Computed values

| Formula | Symmetry | System | Theory | Remark | Result |
|---|---|---|---|---|---|
| B6As | R-3m, #166 | substitutional Te impurity at the As site | r²SCAN with HSE06 band edges | further charges may be stable | transition level above valence band (+1/0) 2.79 eV; transition level below conduction band (+1/0) 0.61 eV |
| CuPt-ordered InGaP2 | R3m, #160 | substitutional Cr impurity at the Ga site | HSE06 hybrid DFT | - | transition level above valence band (0/-1) 0.67 eV; transition level below conduction band (0/-1) 0.82 eV |